{"formula": "TaMo4 intermetallic", "sg": "I4/mmm, no. 139", "xc": "r²SCAN+SOC", "volume of the conventional unit cell [Å³]": 160.6, "number of atoms in the cell": 10, "volume per atom [Å³]": 16.06}